Calculated properties

According to DD-r²SCANH with spin-orbit coupling, O₄ThTi [I4₁/amd, No. 141] has an excess of the least direct gap over the band gap by DD-r2SCANH of 0.16 eV. At the DD-r²SCANH with spin-orbit coupling level, BrCsI₂ [R3m, No. 160] shows an excess of the least direct gap over the band gap by DD-r2SCANH of 0.30 eV. At the DD-r²SCANH with spin-orbit coupling level, Ba₂O₆PaSc [I4/m, No. 87] shows an excess of the least direct gap over the band gap by DD-r2SCANH of 0.06 eV. According to DD-r²SCANH with spin-orbit coupling, wurtzite MgTe has an excess of the least direct gap over the band gap by DD-r2SCANH of 0.00 eV. According to DD-r²SCANH with spin-orbit coupling, Fe2P-type BaCl₂ has an excess of the least direct gap over the band gap by DD-r2SCANH of 0.00 eV. At the DD-r²SCANH with spin-orbit coupling level, BaO₆OsRb₂ [Fm-3m, No. 225] shows an excess of the least direct gap over the band gap by DD-r2SCANH of 0.02 eV. At the DD-r²SCANH with spin-orbit coupling level, B₂HfO₅ [Pnnm, No. 58] shows an excess of the least direct gap over the band gap by DD-r2SCANH of 0.09 eV. According to DD-r²SCANH with spin-orbit coupling, KTlCl2 [Fm-3m] has an excess of the least direct gap over the band gap by DD-r2SCANH of 0.56 eV.